DFT results

rhombohedral Hg2SeTe (R3m) by PBE => volume of the conventional unit cell (hexagonal axes) 1641 Å³, number of formula units Z 12
tetragonal Li2GaBS4 (I-4) by HSE06 => cell volume 277.7 Å³, number of atoms in the cell 16
monoclinic CaGaGeN3 (Cc) by r2SCAN => conventional cell volume (24 atoms) 310.3 Å³
orthorhombic ZnBeO2 (Pna2_1) by vdW-DF3-opt2 => unit cell volume 145.9 Å³, number of formula units Z 4, volume per atom 9.120 Å³
tetragonal W2Co6AlCu3 (I4mm) by PET-OMat-S (machine-learned potential) => unit cell volume 288.8 Å³, number of atoms in the cell 24
trigonal FeRuSi (P3m1) by r2SCAN+rVV10 => unit-cell volume (Z = 2) 71.70 Å³, volume per atom 11.95 Å³
monoclinic InGa3N2As2 (Pm) by PBE => unit cell volume 147.8 Å³, number of formula units Z 1
trigonal La3LuS6 (P3m1) by PET-OMAD-S+D3(BJ) (machine-learned potential) (remark: doubtful: it relaxed to a cell whose proportions differ from the given one's by over 8%) => cell volume V (10 atoms) 234.8 Å³
tetragonal Ti2CuSb3 (P-4m2) by r2SCAN => cell volume V 118.4 Å³, number of atoms in the cell 6, volume per atom 19.74 Å³
cubic YbPt (Pm-3m) by r2SCAN+rVV10 => cell volume V (2 atoms) 38.01 Å³
rhombohedral Li5Mg3Pd5Ge5 (R3m) by PBEsol => volume of the conventional unit cell (hexagonal axes, Z = 3) 827.8 Å³, volume per atom 15.33 Å³
InGa2BAs4 (R3m) by r2SCAN => volume of the unit cell (hexagonal axes) 525.3 Å³, number of atoms in the cell 24, volume per atom 21.89 Å³